## Mn₂WSi (Fm-3m, cubic)
r2SCAN meta-GGA results
interband contribution to ε_2 at 0.5 eV: 1.0
interband contribution to ε_2 at 0.75 eV: 2.2
interband contribution to ε_2 at 1 eV: 2.1
interband contribution to ε_2 at 1.25 eV: 2.9
interband contribution to ε_2 at 1.5 eV: 13
interband contribution to ε_2 at 2 eV: 37

## RhPt₃Al₄ (R3, rhombohedral)
r2SCAN meta-GGA results
interband contribution to ε_2 at 3 eV: 13
interband contribution to ε_2 at 5 eV: 7.7

## V₂Ru₃ (I4/mmm, tetragonal)
r2SCAN meta-GGA results
interband contribution to ε_2 at 3 eV: 33
interband contribution to ε_2 at 5 eV: 11

## Y₄IrPd₃ (Pmm2, orthorhombic)
r2SCAN meta-GGA results
interband contribution to ε_2 at 0.5 eV: 33
interband contribution to ε_2 at 0.75 eV: 25
interband contribution to ε_2 at 1 eV: 21
interband contribution to ε_2 at 1.25 eV: 20
interband contribution to ε_2 at 1.5 eV: 23
interband contribution to ε_2 at 2 eV: 17

## PbCrO3 (Pm-3m)
r2SCAN+U results
interband contribution to ε_2 at 0.5 eV: 24
interband contribution to ε_2 at 0.75 eV: 17
interband contribution to ε_2 at 1 eV: 6.1
interband contribution to ε_2 at 1.25 eV: 1.9
interband contribution to ε_2 at 1.5 eV: 1.7
interband contribution to ε_2 at 2 eV: 1.3

## MnRuPdGa (F-43m, cubic)
r2SCAN meta-GGA results
interband contribution to ε_2 at 0.5 eV: 58
interband contribution to ε_2 at 0.75 eV: 40
interband contribution to ε_2 at 1 eV: 30
interband contribution to ε_2 at 1.25 eV: 27
interband contribution to ε_2 at 1.5 eV: 22
interband contribution to ε_2 at 2 eV: 18

## Ir₂InGa₂ (I4/mmm, tetragonal)
r2SCAN meta-GGA results
interband contribution to ε_2 at 3 eV: 14
interband contribution to ε_2 at 5 eV: 11

## ZrPt6Ga (P4/mmm)
r2SCAN meta-GGA results
interband contribution to ε_2 at 3 eV: 24
interband contribution to ε_2 at 5 eV: 9.9

## Sc₄TiTa₃N₈ (R-3m, rhombohedral)
r2SCAN meta-GGA results
interband contribution to ε_2 at 0.5 eV: 48
interband contribution to ε_2 at 0.75 eV: 11
interband contribution to ε_2 at 1 eV: 5.9
interband contribution to ε_2 at 1.25 eV: 29
interband contribution to ε_2 at 1.5 eV: 15
interband contribution to ε_2 at 2 eV: 4.9

## Pt₈In₂P (P4/mmm, tetragonal)
r2SCAN meta-GGA results
interband contribution to ε_2 at 0.5 eV: 31
interband contribution to ε_2 at 0.75 eV: 39
interband contribution to ε_2 at 1 eV: 36
interband contribution to ε_2 at 1.25 eV: 32
interband contribution to ε_2 at 1.5 eV: 47
interband contribution to ε_2 at 2 eV: 32

## Hf2Ge (I4/mcm)
r2SCAN meta-GGA results
interband contribution to ε_2 at 0.5 eV: 37
interband contribution to ε_2 at 0.75 eV: 24
interband contribution to ε_2 at 1 eV: 20
interband contribution to ε_2 at 1.25 eV: 19
interband contribution to ε_2 at 1.5 eV: 19
interband contribution to ε_2 at 2 eV: 15

## ScHfBi (I4/mmm)
r2SCAN meta-GGA results
interband contribution to ε_2 at 0.5 eV: 60
interband contribution to ε_2 at 0.75 eV: 37
interband contribution to ε_2 at 1 eV: 19
interband contribution to ε_2 at 1.25 eV: 15
interband contribution to ε_2 at 1.5 eV: 14
interband contribution to ε_2 at 2 eV: 13